NaLi(BF4)2 in P-4 by r2SCAN+rVV10 => atomic volume 15.4 Å3/atom
γ-AlTi, +1.5% biaxial strain in the (001) plane by r2SCAN => lowest optical phonon frequency at Γ (imaginary shown as negative) 280.2 1/cm, phonon-limited basal-plane resistivity at 300 K 15.64 μΩ·cm, e-ph resistivity at 300 K (I ∥ c) 26.54 μΩ·cm, electron-phonon coupling constant λ 0.395, 300 K electron mean free path 5.801 nm; vs experimental value: unstrained AlTi (phase not stated): resistivity = 48.5 μΩ cm (fused sample)
As2O3 in Fmm2, no. 42 by r2SCAN+D4 => density 3.49 g/cm3; vs experimental value: As2O3 (amorphous): density = 3738 kg/m³, or 3.738 g/cm³ (298 K)
BaNaSbO3 in P6_3, no. 173 by PBE => density 4.46 g/cm3, energy relative to competing phases 78 meV/atom, energy of cohesion 4.37 eV per atom
β-V2Mn2O7 in C2/m, no. 12 by r2SCAN+U => density 3.84 g/cm3; vs experimental value: density = 3.8 g/cm³ (thortveitite type, X-ray)
W2CuLaO8 in P-1, no. 2 by r2SCAN => atomic volume 13.9 Å3/atom
Al2CuRu in P4/mmm, no. 123 by LDA => average DOS within approximately ±0.2 eV of the Fermi level 0.296 states/eV per atom, average electron speed at the Fermi level 6.668 10⁵ m/s
PbBrCl in P4/nmm, no. 129 by r2SCAN, of the electrons alone, at long wavelengths => birefringence 0.016, refraction index 2.172